C13H19NO7 (P2_1) was studied in r²SCAN+rVV10, where its mean Bader charge (C) equals 0.48 e, its mean Bader charge (H) equals 0.18 e, its mean Bader charge (O) equals -1.18 e and its mean Bader charge (N) equals -1.33 e.
Within r²SCAN+rVV10, Fm-3m NaBr(100) on P6/mmm Li3N(10-10) is found to have a work of separation of 0.235 J/m², a shortest distance across of 2.64 Å and an interface dipole of 0.255 eV.
In the lab, EuS (Fm-3m) shows an optical gap of 1.65 eV (absorption edge). rock-salt europium(II) sulfide (Fm-3m) was studied in vdW-DF3-opt2, where its theoretical band gap equals 0.0 eV.
Within MS1, Ti2MoNi (P4/mmm) is found to have a volume of 15 Å³ per atom.
Ta2CO (P4/mmm) was studied in HSE06, where its elastic constant C44 equals 51.87 GPa.
Ba2Mg2P2O (P63/mmc) was studied in PET-OMat-S (machine-learned potential), where its lowest optical phonon at the zone centre (negative if imaginary) equals 47.45 cm⁻¹, its mean lattice thermal conductivity at 300 K equals 4.053 W/(m K), its lattice thermal conductivity across the c axis at 300 K equals 4.084 W/(m K), its lattice thermal conductivity along the c axis at 300 K equals 3.991 W/(m K) and its mean lattice thermal conductivity at 300 K with a single isotope of each element equals 4.090 W/(m K).
BiZnHf (I4/mmm) was studied in PBEsol, where its lowest optical phonon at the zone centre (negative if imaginary) equals 61.96 cm⁻¹.
C22H4F8O2 (P-1) was studied in r²SCAN+rVV10, where its hole mass (at 4° from a) equals 4.3 m_e and its hole mass (at 5° from the normal to the ac plane) equals 18 m_e.
Within r²SCAN+rVV10, Hg7P4Br6 (P2_1/c) is found to have a nearest neighbours (P–P) of 2.18 Å, a nearest neighbours (Hg–P) of 2.42 Å and a nearest neighbours (Hg–Br) of 2.57 Å.
Within MACE-MPA-0 (machine-learned potential), CuCoAs (P4/nmm) (remark: without LO-TO splitting) is found to have a highest zone-center phonon frequency of 220 cm⁻¹.
MoNiN2 (P6_3/mmc) was studied in r2SCAN, where its largest atomic moment equals 1.37 μB, its magnetisation equals 0.00 T, its size of the spin polarisation at Fermi level equals 0.00 % and its lead of parallel spins over the best other order equals -114 meV per magnetic atom.
Within r2SCAN, strontium dialuminate (C2/c) is found to have a bulk modulus of 114 GPa.
Within PBEsol+DMFT, Au3Mo4O12 (Im-3) (using the Mo4Cu3O12 cell parameters) is found to have a largest lasting moment of a d shell in the paramagnet of 0.175 μB, a largest instantaneous moment of a d shell of 1.646 μB and a mass enhancement of the quasiparticles of 1.181.
Within r²SCAN shifted to the HSE06 gap, ZnSeO4 (I-4) is found to have an onset of direct absorption at 1 per μm of 5.79 eV, a theoretical onset above band gap of 0.48 eV, an onset of direct absorption at 10 per μm of 6.17 eV, a direct absorption at 589 nm of 0.00 per μm and an efficiency of an ideal solar cell 0.5 μm thick by direct absorption of 0.0 %.
Within r2SCAN, La4PN2 (Cmcm) is found to have a resistivity times mean free path along worst axis of 57.5 ×10⁻¹⁶ Ω m² and a spin polarisation of current of -30 %.
silver(II) fluorosulfate (P2_1/c) was studied in r2SCAN, where its gap slope with pressure equals -27.0 meV/GPa, its theoretical gap slope with log volume equals 0.47 eV, its theoretical least direct gap slope with log volume equals 0.32 eV, its log moment slope with log volume equals 0.03 and its hydrostatic bulk modulus equals 17.4 GPa.